Simulation summary

ScInN2 [P-4m2]
functional: MACE-MPA-0 (machine-learned potential)
minimum optical phonon frequency ω_min at the Γ point (imaginary modes negative): 148.3 cm⁻¹

LaAg3B2 [P6/mmm]
functional: GGA-PBEsol
minimum optical phonon frequency ω_min at the Γ point (imaginary modes negative): 86.43 cm⁻¹

HfZr [R-3m]
functional: SevenNet-l3i5 (machine-learned potential)
minimum optical phonon frequency ω_min at the Γ point (imaginary modes negative): 64.38 cm⁻¹

rhombohedral HfNbC₂ [R-3m], in the unit cell of HfZrC₂
functional: GGA-PBEsol
minimum optical phonon frequency ω_min at the Γ point (imaginary modes negative): 124.5 cm⁻¹
phonon-induced electrical resistivity parallel to the basal plane at 300 K: 30.34 uOhm cm
e-ph resistivity at 300 K (I ∥ c): 25.99 uOhm cm
electron-phonon mass enhancement parameter λ: 0.702
electron mean free path at 300 K: 3.976 nm

hexagonal La2O2S [P-3m1], at 6 GPa
functional: GGA-PBEsol
minimum optical phonon frequency ω_min at the Γ point (imaginary modes negative): 113.2 cm⁻¹
direction-averaged lattice contribution to the thermal conductivity at 300 K: 18.35 W/m·K
phonon thermal conductivity κph in the plane normal to c at 300 K: 19.91 W/m·K
κL along the c axis at 300 K: 15.23 W/m·K
mean κ_lat of the monoisotopic crystal at T = 300 K: 18.38 W/m·K
experimental value: La2O2S (hexagonal, P-3m1) at ambient pressure: thermal conductivity = 0.05 W/(cm K) (single crystal)

α-titanium, (0001) biaxial strain, ε∥ = +1.6%, ε⊥ = 0
functional: r²SCAN
minimum optical phonon frequency ω_min at the Γ point (imaginary modes negative): 150.0 cm⁻¹

rhombohedral BGaP₂ [R3m]
functional: PET-OMat-S (machine-learned potential)
minimum optical phonon frequency ω_min at the Γ point (imaginary modes negative): 126.1 cm⁻¹

hcp Hf [P63/mmc]
functional: PET-OMat-S (machine-learned potential)
minimum optical phonon frequency ω_min at the Γ point (imaginary modes negative): 73.25 cm⁻¹